Simulation summary

r2SCAN run on Hf4AlC3 (P63/mmc), dilute Cu solute finished: heat of solution of Cu = 1.14 eV, heat of solution of Cu at saturation = 1.56 eV, change of volume by one atom of Cu = -1.5 Å³, excess of the heat at saturation over that from the element = 0.42 eV
r2SCAN run on CN4SiZr4 (R3m), Cu at infinite dilution finished: heat of solution of Cu = 1.56 eV, heat of solution of Cu at saturation = 1.75 eV, change of volume by one atom of Cu = 2.5 Å³, excess of the heat at saturation over that from the element = 0.19 eV